formula  space group  system  method  remark  result
K2MoOCl5  I4mm  -  DFT-PBEsol  -  net moment 0.1 μB/atom
Ba2Nd2Cu2Ti2O11  P4/mmm, No. 123  -  DFT-r2SCAN  -  distance to the next valence band of its spin 0.00 eV
Hf3NiAl2C  Fd-3m  -  DFT-r2SCAN  -  states at the Fermi level 0.50 per eV per atom
calcium metagermanate perovskite  Pnma, No. 62  Ge_Ca defect  DFT-HSE06  further charges may be stable  transition level above valence band (+2/0) 2.37 eV; transition level below conduction band (+2/0) 1.52 eV
double perovskite calcium magnesium tungstate  -  V_O defect, site 4e at 0.26 0.72 0.45  r2SCAN with HSE06 band edges  further charges may be stable  transition level above valence band (+2/+1) 3.65 eV; transition level below conduction band (+2/+1) 1.20 eV; transition level above valence band (+1/0) 4.24 eV; transition level below conduction band (+1/0) 0.61 eV
samarium trihydride (SmH3)  P-3c1, No. 165  (10-10) surface, H-terminated, with SmH2 beneath, from the bulk band edges  DFT-r2SCAN  4f levels left out  surface ionization energy 2.7 eV
Y2MgAu3  P-3m1  -  DFT-r2SCAN  -  unscreened plasma energy of free electrons 4.20 eV; lowest plasmon 11.95 eV; plasmonic quality −ε1/ε2 at 633 nm 1.0; sunlight absorbed by an opaque piece 32 %; daylight through a 10 nm film 49 %; width of hyperbolic range 0.00 eV
La2Hf2O7  P21  -  DFT-r2SCAN  -  electron Frohlich coupling 7.70; mean longitudinal polar phonon 60 meV
La3BiTe2  P-3m1  -  r2SCAN+rVV10  -  energy of formation -1.7 eV/atom
GaAs (100) with a CoSi2 overlayer  -  -  DFT-r2SCAN  -  interface energy 1.58 J/m²
TbMo6Se8  R-3, No. 148  -  DFT-r2SCAN  -  nearest neighbours (Mo–Se) 2.52 Å; nearest neighbours (Tb–Se) 2.81 Å
As2TeSe2  C2/m, No. 12  Mn_As defect, site 4i at 0.3 0 0.86  r2SCAN+rVV10 with HSE06 band edges  The perfect crystal gains by a distortion that a defect or a carrier set off in another calculation, so it is probably unstable at 0 K, and these numbers are for the undistorted form  unpaired electrons (charge +1) 3; unpaired electrons (charge 0) 4; unpaired electrons (charge -1) 5
ScZrCoCu  F-43m, No. 216  -  DFT-r2SCAN  -  interband ε2 (3 eV) 11; interband ε2 (5 eV) 8.8
samarium borate (SmBO3)  P-1, No. 2  at 600 K  DFT-r2SCAN  -  frequency below which heat is carried (50%) 61 cm-1; frequency below which heat is carried (90%) 204 cm-1
matlockite-type barium fluoride bromide  P4/nmm, No. 129  -  Boltzmann equation in r2SCAN  -  share of the lattice thermal conductivity that is tunnelling between modes at 300 K by the Boltzmann equation in r2SCAN 5.05 %; ratio of the best direction's lattice thermal conductivity to the worst's at 300 K by the Boltzmann equation in r2SCAN 1.54; lattice thermal conductivity in its worst direction at 300 K by the Boltzmann equation in r2SCAN 1.73 W/(m K); mean width of the phonons, as a share of their frequency, at 300 K by the Boltzmann equation in r2SCAN 2.51 %; mean lattice thermal conductivity in r2SCAN at 300 K 2.34 W/(m K)
C12H13NO3  P21, No. 4  -  r2SCAN+rVV10  -  energy above hull 186 meV/atom; cohesive energy 4.94 eV/atom; density 1.42 g/cm³
yttrium molybdate (Y2Mo3O12)  Pba2, No. 32  Mo_Y defect, site 4c at 0.19 0.5 0.47  r2SCAN with HSE06 band edges  -  emission width at 300 K (electron capture at charge +2) 0.61 eV
Ta5W4Mn  P4/mmm  -  DFT-r2SCAN  -  interband ε2 (0.5 eV) 54; interband ε2 (0.75 eV) 27; interband ε2 (1 eV) 26; interband ε2 (1.25 eV) 37; interband ε2 (1.5 eV) 24; interband ε2 (2 eV) 17
HgP  R-3m  -  r2SCAN+rVV10  -  nearest neighbours (P–P) 2.25 Å; nearest neighbours (Hg–Hg) 3.27 Å
samarium oxymolybdate (Sm2MoO6)  C2/c, No. 15  -  DFT-r2SCAN  -  energy of formation -3.2 eV/atom
tungsten oxydichloride (WOCl2)  C2/m, No. 12  -  r2SCAN+rVV10  -  density of states within about 0.2 eV of the Fermi level 0.243 states/eV per atom
PtIn2  Fm-3m, No. 225  -  DFT-HSE06  -  density of states within about 0.4 eV of the Fermi level 0.332 states/eV per atom
Y3Pd4In4  Immm, No. 71  -  DFT-r2SCAN  -  reflectance (450 nm) 55 %; reflectance (550 nm) 49 %; reflectance (633 nm) 52 %; reflectance (650 nm) 54 %
cesium dodecachlorododecaborate (Cs2B12Cl12)  Fm-3, No. 202  -  r2SCAN+rVV10  -  mean electron mass 0.81 m_e
Fe7Ni2  P-3m1, No. 164  -  HISS  doubtful: the cells may be in different spin or electronic states, so their differences needn't come from the stated change  density of states within about 0.2 eV of the Fermi level 0.196 states/eV per atom; spin polarisation near the Fermi level 13.66 %; largest spin moment on one atom 3.363 μB
lithium orthoniobate (Li3NbO4)  P2/c, No. 13  C_O defect, site 4g at 0.27 0.39 0.5  r2SCAN with HSE06 band edges  further charges may be stable  transition level above valence band (+4/-2) 3.04 eV; transition level below conduction band (+4/-2) 2.44 eV
Zn2Zr3O8  P4332, No. 212  -  DFT-HSE06  -  theoretical band gap 5.0 eV
MoNiPdPt  P4mm, No. 99  -  DFT-r2SCAN  -  field gradient Vzz (Mo) 2.83 ×10²¹ V/m²; field gradient's asymmetry (Mo) 0.00; quadrupole coupling size (Mo) 1.51 MHz; highest NQR line (Mo) 0.452 MHz; field gradient Vzz (Ni) 1.14 ×10²¹ V/m²; field gradient's asymmetry (Ni) 0.00
Zn2ZrO4  P4322, No. 95  -  DFT-r2SCAN  -  bulk modulus 159 GPa
C9H14N4O3  Pc, No. 7  -  r2SCAN+rVV10  -  electron mass (along a) 2.2 m_e; electron mass (along b) 18 m_e; electron mass (normal to the ab plane) 23 m_e
Mn2NiGa3  P4/mmm, No. 123  -  MACE-MPA-0 (machine-learned potential)  without LO-TO splitting  top optical phonon 201 cm-1
C16H16NOP  P21, No. 4  -  r2SCAN+rVV10  -  energy above hull 208 meV/atom; cohesive energy 4.97 eV/atom; density 1.33 g/cm³